MgHgGe₂As₄ (space group #82) was studied in vdW-DF2, where its unit-cell volume equals 459.1 Å³ and its number of atoms in the cell equals 16. ordered Cd₀.₂₅Mg₀.₇₅Se (space group #25) was studied in SG4, where its unit-cell volume (8 atoms) equals 212.5 Å³. CuAu-ordered Ga₂PAs was studied in PET-OMat-S (machine-learned potential), where its unit-cell volume equals 89.15 Å³, its number of formula units Z equals 1 and its volume per atom equals 22.29 Å³. xenotime YPO4 (space group I41/amd) was studied in rVV10, where its unit-cell volume equals 294.2 Å³ and its number of atoms in the cell equals 24. Within HSE06, SrC₂ (space group #12) is found to have a unit-cell volume (12 atoms) of 232.1 Å³. Within r2SCANh, Cs2KMnF6 (space group Fm-3m) is found to have a unit-cell volume (40 atoms) of 735.6 Å³. Sn₃NbGa₂N₂ (space group #156) was studied in BEEF-vdW, where its unit-cell volume (8 atoms) equals 161.1 Å³ and its volume per atom equals 20.13 Å³. AlSb (space group #205) was studied in LDA, where its unit-cell volume (Z = 8) equals 411.6 Å³ and its volume per atom equals 25.72 Å³. Li₂GeSe₃ (space group #44) was studied in r²SCAN, where its unit-cell volume (Z = 2) equals 283.0 Å³. Within PBE, K₂O₂ (space group #142) is found to have a unit-cell volume of 640.6 Å³ and a number of formula units Z of 8. Ca₂AuIn₃ (space group #8) was studied in r2SCAN+SOC, where its unit-cell volume (Z = 2) equals 304.7 Å³. Within PBEsol, Nb₂NiCo₃ (space group #166) is found to have a unit-cell volume (hexagonal axes, Z = 3) of 220.6 Å³ and a volume per atom of 12.26 Å³. Within r2SCAN+rVV10, K₂NaCoCl₆ (space group #148) is found to have a unit-cell volume (hexagonal axes) of 701.4 Å³, a number of formula units Z of 3 and a volume per atom of 23.38 Å³. Dy2Co5Al12 (space group R-3m) was studied in PBE, where its unit-cell volume (hexagonal axes, Z = 3) equals 876.1 Å³ and its volume per atom equals 15.37 Å³. V₁₁Cr (space group #65) was studied in r²SCAN, where its unit-cell volume equals 314.5 Å³ and its number of formula units Z equals 2. ZnRhB₄C₁₆N₁₆ (space group #12) was studied in r2SCAN+rVV10, where its unit-cell volume (Z = 2) equals 1124 Å³.